Formula  Space group  Theory  net spin moment [μB per atom]
Mn3Sr2P3F  P4/nmm  r2SCAN+rVV10  0.00
NaBa4As3O  I4/mcm  r2SCAN+rVV10  0.00
Ru2LaAs2  I4/mmm  r2SCAN  0.00
AlAg2BS4  I-42m  r2SCAN  0.00
BiIn2  P6_3/mmc  r2SCAN+rVV10  0.00
CeCa2O2F4  P-3m1  r2SCAN+rVV10  0.00
PbAuCs3Ge3  Pmn2_1  r2SCAN+rVV10  0.00
In2HgSe2  R-3m  r2SCAN+rVV10  0.00